DFT results

Calculations on CuCr2O4 (copper chromite) (space group I4_1/amd, No. 141) with HSE06+D3 yield a magnetization M of 0.00 μB per atom. Experimentally, it has a saturation moment per atom of 0.071 μB (tetragonally distorted normal spinel).